Simulation summary

Crystal; Symmetry; Theory; Remark; Result
bismuthinite (bismuth sulphide); Pnma, #62; r²SCAN+rVV10; -; "cell volume 501.8 Å³; number of formula units Z 4"
SnIn₂Cl₆; Fm3̄m, #225; HSEsol; -; volume of the conventional unit cell (Z = 4) 963.7 Å³
Li₂MgO₂; P3̄m1, #164; DFT-LDA; -; "unit cell volume 40.95 Å³; number of formula units Z 1"
Zn₃CaTe₄; Pm, #6; DFT (PBEsol); -; "cell volume 250.2 Å³; number of atoms in the cell 8"
NiCu₃; Pm3̄m, #221; PET-OMat-S (machine-learned potential); -; unit cell volume (Z = 1) 45.93 Å³
SrTiO₅Te; P2₁/c, #14; DFT (r2SCAN); -; "volume of the unit cell 426.6 Å³; number of formula units Z 4"
Mn2Ni9Sb; P4/mmm; DFT (r2SCAN); -; "conventional cell volume 140.0 Å³; number of atoms in the cell 12; volume per atom 11.67 Å³"
CoHg₄O₅; C2/m, #12; PBE+U; -; cell volume (20 atoms) 315.2 Å³
dimanganese antimonide; P4/nmm, #129; DFT (PBEsol); not the ground state; volume of the unit cell (6 atoms) 93.25 Å³
Gd₈K₈O₁₃N₃H₃; R3̄m, #166; DFT (r2SCAN); -; "unit-cell volume (hexagonal axes) 3305 Å³; number of formula units Z 6"
In₂Pb₃Se₃Cl₂; R3m, #160; r²SCAN+rVV10; -; "cell volume (hexagonal axes) 898.2 Å³; number of atoms in the cell 30"
RbPBr₆; C2/m, #12; rev-vdW-DF2; -; volume of the conventional unit cell (Z = 2) 532.1 Å³